Calculated properties

crystal; space group; case; functional; remark; energy of substitution [eV]
NbMoSn2S8; Pmm2, orthorhombic; Ti-on-Sn substitution (site 2 of 2), 1 of 4 replaced; optB88-vdW; doubtful: it includes the strain energy of another functional's geometry; -3.48
Rb2Cu2STe; Amm2; N substituting for S, 1 in 6; DFT-r2SCAN; -; 3.84
A15 Ta3Sn; -; Zn-on-Ta substitution, 1 of 24 replaced; DFT-r2SCAN; -; 0.62
NbIr; Pmma; Ti substituting for Ir (site 1 of 2), 1 in 12; r²SCAN+D3(BJ)-ATM+SOC; doubtful: it includes the strain energy of another functional's geometry; 1.23
CoPdP; P4/nmm, tetragonal; Ni-on-Co substitution, 1 of 8 replaced; DFT-PBEsol; -; 0.42
Ta3NbV2C6; P4mm; Hf substituting for V (site 1 of 2), 1 in 8; DFT-PBEsol; -; -1.15
ZrCuGe; I4/mmm, tetragonal; In-on-Ge substitution, 1 of 10 replaced; DFT-PBEsol; -; 1.74
YCu4Ga; Cmmm, orthorhombic; Zn-on-Ga substitution, 1 of 6 replaced; DFT-HSE06; -; 0.57
SrCuSi3; I4mm, tetragonal; As-on-Si substitution (5-fold site), 1 of 27 replaced; DFT-r2SCAN; -; -0.08
Mg2NbRh4In; P4/mmm, tetragonal; Ge-on-In substitution, 1 of 4 replaced; DFT-HSE06; -; 0.07
Mo2C; P-31m, trigonal; Cu-on-Mo substitution, 1 of 18 replaced; r²SCAN+D3(BJ)-ATM; doubtful; 1.35
Ag4TeO4S; P213; Se substituting for S, 1 in 4; DFT-PBEsol; -; 3.17